We ran PET-OMAD-S (machine-learned potential) on tetragonal ZrMoC$_2$ (space group P4/mmm) and found that its unit-cell volume (4 atoms) is 45.26 Å³.
We ran r2SCAN+U on rhombohedral LuTaV$_2$O$_6$ (space group R3) and found that its unit cell volume (hexagonal axes) is 353.7 Å³ and its number of formula units Z is 3.
We ran DFT-r2SCAN on triclinic Ta$_3$NbN$_4$O$_4$ (space group P1) and found that its volume of the conventional unit cell is 128.6 Å³ and its number of formula units Z is 1.
When cubic Fr$_2$NiH$_6$ (space group Fm$\bar{3}$m) is calculated with DFT-r2SCAN, the volume of the unit cell is 719.3 Å³ and the number of atoms in the cell is 36.
We ran DFT (LDA) on MoGa2Al (space group I4/mmm) and found that its unit cell volume (Z = 2) is 115.2 Å³ and its volume per atom is 14.40 Å³.
When LaIr2As2 (space group P4/nmm) is calculated with DFT-PBE, the unit cell volume is 189.9 Å³, the number of formula units Z is 2 and the volume per atom is 18.99 Å³.
We ran r2SCAN+D3(BJ) on SiTe2 (space group Ibam) and found that its unit-cell volume (12 atoms) is 416.5 Å³ and its volume per atom is 34.71 Å³.
When monoclinic NbTe2 (space group C2/m) is calculated with r2SCAN+D4, the cell volume (18 atoms) is 484.7 Å³.
We ran r2SCAN+U on Fr2BeVF6 (space group Pmc21) and found that its cell volume V is 396.6 Å³ and its number of atoms in the cell is 20.
We ran r2SCAN+rVV10 on trigonal ordered BeSe$_{0.8}$S$_{0.2}$ (space group P3m1) and found that its cell volume V (60 atoms) is 990.0 Å³.
We ran r2SCAN+rVV10 on hexagonal LaZnNS (space group P6$_3$mc) and found that its conventional cell volume is 153.6 Å³ and its number of formula units Z is 2.
When tetragonal Fe$_8$Ir (space group I4/mmm) is calculated with DFT-r2SCAN, the unit cell volume is 219.4 Å³ and the number of formula units Z is 2.